DFT results

CsNaFe2O4 (P21) / PBE / volume of the unit cell (16 atoms) 272.6 Å³ / volume per atom 17.04 Å³